Computed values

Task: estimate the r2SCAN+rVV10 result for Ba2ZnBiAs (P21/m).
Answer: calculated band gap 0.5 eV

Task: estimate the DFT-PBEsol result for orthorhombic ZnZr3 (Cmcm) (using the MgZr3 cell parameters).
Answer: calculated band gap 0.0 eV

Task: estimate the DFT-HSE06 result for tetragonal Ir4Sn5 (P-4c2).
Answer: calculated band gap 0.0 eV

Task: estimate the DFT (LDA) result for orthorhombic Ge2AsP (Aem2) (superlattice with a 4 + 4 repeat).
Answer: calculated band gap 0.0 eV